{"formula": "Cs2NaLuI6", "sg": "No. 225", "xc": "r²SCAN+rVV10 shifted to the HSE06 gap", "energy at which direct absorption first reaches 10 per micrometre [eV]": 4.79, "optical absorption coefficient for vertical transitions at a wavelength of 589 nm [per μm]": 0.00, "limiting efficiency of a 0.5-micrometre-thick solar cell based on the direct absorption spectrum [%]": 0.0}
{"formula": "Mn5SnO8", "sg": "No. 5", "case": "119Sn Mössbauer spectrum", "xc": "DFT-r2SCAN", "Sn isomer shift δ (vs. CaSnO3 or SnO2) [mm/s]": 0.77, "tin quadrupole splitting Δ [mm/s]": 0.10, "EFG Vzz (Sn) [×10²¹ V/m²]": -1.20, "Sn quadrupolar asymmetry parameter ηQ": 0.56}
{"formula": "CsSb(PO4)2", "sg": "No. 147", "case": "Tm_Sb defect", "xc": "r²SCAN with HSE06 band edges", "remark": "further charges may be stable", "zero-phonon line for electron capture in charge state -1 [eV]": 2.65, "relaxation energy for electron capture in charge state -1 [eV]": 1.46, "mean phonon energy Eph for capture of an electron by the -1 charge state [meV]": 73, "classical barrier for nonradiative electron capture in the -1 charge state [eV]": 0.24, "PL peak position for radiative electron capture by the -1 charge state [eV]": 1.18, "PL band width W(300 K) for electron capture by the -1 state [eV]": 0.82}
{"formula": "B2CS", "sg": "No. 122", "xc": "DD-r²SCANH", "calculated band-gap energy [eV]": 2.4}
{"formula": "Ca2GaSnN", "sg": "P21/m", "xc": "DFT-r2SCAN", "bulk resistivity times mean free path along the axis where the product is largest [×10⁻¹⁶ Ω m²]": 455}
{"formula": "C10H13NaO9", "sg": "P-1", "xc": "r²SCAN+rVV10", "electron band mass [mₑ]": 32.00}
{"formula": "Pd5Ag2Bi", "sg": "No. 12", "case": "V_Ag⁰ defect, cell size N_atoms = 32", "xc": "DFT-r2SCAN", "density of electronic states g(E) within roughly 0.4 eV on either side of the Fermi level [states/eV per atom]": 0.386}
{"formula": "InAlAs2(110)–MoIr interface", "xc": "r²SCAN with HSE06 band edges", "remark": "this method failed its lab check", "n-type SBH [eV]": 0.41, "p-type SBH [eV]": 0.95}
{"formula": "CaLa3Y3", "sg": "No. 2", "xc": "DFT-r2SCAN", "magnetic moment [Bohr magnetons per atom]": 0.0}
{"formula": "amorphous Hf62Sc38 oxide", "xc": "r²SCAN+rVV10", "remark": "a learned potential made the glass", "ion-clamped dielectric constant": 4.41, "static dielectric constant": 21.4}
{"formula": "ErRuGa3", "sg": "No. 221", "xc": "DFT-r2SCAN", "average Bader volume of Er [Å³]": 15.0, "average Bader volume of Ru [Å³]": 19.6, "average Bader volume of Ga [Å³]": 16.8}
{"formula": "Sc2FeRuIn2", "sg": "No. 38", "case": "+3.6% uniaxial deformation along [100]", "xc": "DFT (LDA)", "E_strain [meV/atom]": 11.37, "stress along the uniaxial loading direction (positive for tension) [GPa]": 6.136}